crystal, symmetry, functional, bulk modulus B [GPa]
GaYN2, P-4m2, LAK, 134
GdIr3BeB, P63/mmc, r2SCAN meta-GGA, 232